Compound; Symmetry; Theory; Cell volume [Å³]; Number of formula units Z
hexagonal La2O3; P-3m1; LDA; 79.06; 1